Formula, Symmetry, Functional, Result
Pd₂ZnAl₂, "P4/mbm, no. 127", r2SCAN, electric field gradient (EFG) V_zz at palladium nuclei 3.22 ×10²¹ V/m²; Pd-site field-gradient asymmetry parameter 0.69; Pd NQCC (absolute value) 51.4 MHz; highest nuclear quadrupole resonance frequency of palladium 14.3 MHz; electric field gradient (EFG) V_zz at zinc nuclei 8.54 ×10²¹ V/m²; Zn-site field-gradient asymmetry parameter 0.00
K₅BaH₇, "Cmcm, no. 63", r2SCAN, electric field gradient (EFG) V_zz at barium nuclei -8.43 ×10²¹ V/m²; Ba-site field-gradient asymmetry parameter 0.23; Ba NQCC (absolute value) 48.1 MHz; highest nuclear quadrupole resonance frequency of barium 24.3 MHz
Fr₂KYF₆, "Fm3̄m, no. 225", r2SCAN, electric field gradient (EFG) V_zz at francium nuclei 0.00 ×10²¹ V/m²; electric field gradient (EFG) V_zz at potassium nuclei 0.00 ×10²¹ V/m²; electric field gradient (EFG) V_zz at yttrium nuclei 0.00 ×10²¹ V/m²; electric field gradient (EFG) V_zz at fluorine nuclei 0.153 ×10²¹ V/m²; F-site field-gradient asymmetry parameter 0.00
ZrTaCo₂, "Amm2, no. 38", r2SCAN, electric field gradient (EFG) V_zz at zirconium nuclei 4.64 ×10²¹ V/m²; Zr-site field-gradient asymmetry parameter 0.53; Zr NQCC (absolute value) 19.7 MHz; highest nuclear quadrupole resonance frequency of zirconium 5.64 MHz; electric field gradient (EFG) V_zz at tantalum nuclei 4.69 ×10²¹ V/m²; Ta-site field-gradient asymmetry parameter 0.14